Formula & Space group & Case & Theory & Result & lab value \\
\hline
ordered Si0.5Ge0.5 & P63mc & -0.5% biaxial strain in the (10-10) plane & DFT-HSE06 & lattice constant c 12.80 Å; density 3.945 g/cm³; mean distance to the nearest neighbour 2.392 Å; shortest distance from Ge to its first shell of neighbours 2.390 Å; longest distance from Ge to its first shell of neighbours 2.411 Å; strain normal to the (10-10) plane 0.221 % & - \\
Mg2ZrIn & P4/mmm & - & DFT-r2SCAN & resistivity times mean free path along worst axis 18.5 ×10⁻¹⁶ Ω m² & - \\
B3 beryllium telluride & - & on the r2SCAN structure & PBE0 & calculated band gap 3.35 eV & band gap = 2.8 eV \\
Na4Mg(SCN)6 & P-31c & - & DFT-r2SCAN & electrons per atom (filled shells, C 2p) 2.1; band centre from the valence band top (filled shells, C 2p) -3.75 eV; electrons per atom (filled shells, N 2p) 3.8; band centre from the valence band top (filled shells, N 2p) -3.09 eV; electrons per atom (filled shells, S 3p) 4.4; band centre from the valence band top (filled shells, S 3p) -1.72 eV & - \\
MnPO4·H2O & C2/c & - & r2SCAN+U & mean Bader charge (Mn) 1.95 e; mean Bader charge (H) 0.65 e; mean Bader charge (P) 3.90 e; mean Bader charge (O) -1.43 e & - \\
Cs2CaP4O12 & I-4 & - & DFT-r2SCAN & distance to the next valence band 0.00 eV & - \\
Zn3Al9S16 & R3m & - & DFT-r2SCAN & colour CIELAB (L*) 47; colour CIELAB (a*) -2; colour CIELAB (b*) -5; colour CIELAB (C*) 5 & - \\
ZrNbO4F & C2/m & - & LDA+U & electron effective mass 1.06 electron masses & - \\